First-principles data

r2SCAN+rVV10 run on cubic TiW(110) [bcc (110)]/orthorhombic WTe₂(001) interface finished: work of interfacial separation = 1.62 J m-2, shortest distance across the interface = 2.69 Å, Φ(TiW) − Φ(WTe₂) = -0.12 eV
r2SCAN+rVV10 run on F-43m InP(110) on Amm2 BaTiO3(100), fit 2 finished: work of interfacial separation = 0.759 J m-2, shortest distance across the interface = 2.25 Å, potential step due to the interface dipole = 0.141 eV
r2SCAN+rVV10 run on cubic MgPd(111)/antifluorite K₂Te(111) interface (remark: this method failed a lab check: work of separation) finished: work of interfacial separation = 0.58 J m-2
r2SCAN+rVV10 run on Fm-3m Xe(111) on C2221 Y3TaO7(110) finished: work of interfacial separation = 0.232 J m-2, shortest distance across the interface = 3.39 Å, potential step due to the interface dipole = -0.417 eV